[r²SCAN] V3Mn3BeGe2 (vanadium manganese beryllium germanide) in P-62m: density = 6.50 g/cm³, cohesive energy = 4.19 eV/atom, states at Fermi level = 0.52 per eV per atom
[GGA-PBEsol] arsenopyrite FeAsS, under biaxial strain of -0.75% in the (001) plane (remark: doubtful): hole mass (harmonic mean over directions) = 1.730 m_e
[r²SCAN+U] MnHf2Cl6 (manganese hafnium chloride) in P-3m1: net moment = 0.0 μB per atom
[GGA-PBE] La2Au7Sb3 (lanthanum gold antimonide) in R32: density = 11.86 g/cm³, energy above competing phases = 35 meV/atom, cohesive energy = 3.67 eV/atom, states at Fermi level = 0.30 per eV per atom